Calculations on C15 CaNi$_{2}$ with PBEsol, quasi-harmonic to first order, at constant pressure, with the electrons' part, if any yield a molar heat capacity C$_{p}$ at room temperature using the PBEsol functional of 73.5 J/(mol K). With PBEsol, quasi-harmonic to first order, at constant pressure, with the electrons' part, if any, we obtain for beta1-NiZn a molar heat capacity C$_{p}$ at room temperature using the PBEsol functional of 48.2 J/(mol K). With PBEsol, quasi-harmonic to first order, at constant pressure, with the electrons' part, if any, we obtain for BaMn$_{2}$O(PO$_{4}$)$_{2}$ (space group C2) a molar heat capacity C$_{p}$ at room temperature using the PBEsol functional of 242 J/(mol K). With PBEsol, quasi-harmonic to first order, at constant pressure, with the electrons' part, if any, we obtain for CaMnO$_{3}$ (space group Pnma) a molar heat capacity C$_{p}$ at room temperature using the PBEsol functional of 98.5 J/(mol K).